First-principles data

According to r2SCAN, the (121) facet of Co4Pt intermetallic in I4/m, No. 87 has a work function of 5.01 eV.
At the r2SCAN level, a neutral Nb vacancy in HfNbO4 in P21/c (Nb-rich) shows a unrelaxed formation energy of 7.13 eV.
At the r2SCAN level, NaVSe2 (sodium vanadium selenide) in R-3m, No. 166 shows a magnetic moment of 0.50 μB per atom.
According to r2SCAN, Pd14AgAl intermetallic in Amm2, No. 38 has a states at the Fermi level per eV per atom of its element (Pd 4d) of 1.16, a states at the Fermi level per eV per atom of its element (Ag 4d) of 0.080 and a states at the Fermi level per eV per atom of its element (Al 3p) of 0.18.
At the MACE-MPA-0 (machine-learned potential) level, cubic perovskite NiTlF3 (+1% (110) biaxial strain) shows a volume of 14.4 Å³ per atom.
According to r2SCAN, Sc3HfIr12 intermetallic in P4/mmm, No. 123 has a states at the Fermi level of 1.05 per eV per atom.
According to r²SCAN+U+rVV10, Cd2CoBr6 (cadmium cobalt bromide) in P-31m, No. 162 has a Curie Weiss temperature of -4.9 K.
At the r2SCAN level, SrMn2As2 in I4/mmm shows a formation energy of -0.92 eV per atom.